Calculated properties

At the r2SCAN meta-GGA level, tetragonal Al₂SbO₆ [P4₂/mnm] shows a size of the Sb NMR quadrupolar coupling CQ of 55.8 MHz and a highest NQR transition frequency for Sb of 16.1 MHz.